Simulation summary

Mg2Ga2Te5 (P-3m1) by r²SCAN+rVV10 → E_vac − E_CBM (monolayer) 4.10 eV, layer thickness d (between outermost atomic centres) 13.87 Å, layer strain upon isolation from the bulk 0.0 %, interlayer d-spacing of the bulk 17.34 Å, shortest interlayer contact 4.24 Å
Ga2Te3 (C2/m) by r²SCAN+rVV10 → E_vac − E_CBM (monolayer) 4.33 eV, layer thickness d (between outermost atomic centres) 4.67 Å, interlayer d-spacing of the bulk 7.19 Å, shortest interlayer contact 4.06 Å
SrCI (C2/m) by r²SCAN+rVV10 → E_vac − E_CBM (monolayer) 3.92 eV, layer thickness d (between outermost atomic centres) 6.91 Å, interlayer d-spacing of the bulk 10.23 Å, shortest interlayer contact 4.25 Å
Bi(TeO3)I (P21/c) by r²SCAN+rVV10 → E_vac − E_CBM (monolayer) 3.62 eV, layer thickness d (between outermost atomic centres) 6.55 Å, interlayer d-spacing of the bulk 8.80 Å, shortest interlayer contact 3.71 Å